Simulation summary

formula & space group & method & remark & result \\
\hline
Cs$_{4}$(N$_{3}$)$_{3}$Br & #204 & DFT (PBEsol) & - & total spin moment 0.00 μB/formula unit \\
tsumoite (BiTe) & - & rev-vdW-DF2 & - & net magnetic moment 0.00 μB per formula unit \\
calcium copper vanadium oxide CaCu$_{3}$V$_{4}$O$_{12}$ & #148 & r2SCAN+U & - & magnetic moment per formula unit 1.0 μB \\
Ti4MoNi3 & P4/mmm & DFT (r2SCAN) & - & net moment 0.00 μB/formula unit \\
α-NaVO$_{3}$ & - & r2SCAN+U & - & magnetic moment per formula unit 0.00 μB \\
In15GaO24 & R-3 & DFT (r2SCAN) & - & total magnetic moment per formula unit 0.00 μB \\
intermetallic MnCo$_{3}$Pd$_{2}$Ni$_{2}$ & #115 & DFT-LDA & another spin order may be lower & net magnetisation 10.09 μB per formula unit \\
UO & R-3m & r2SCAN+U & - & magnetic moment 0.00 μB per formula unit \\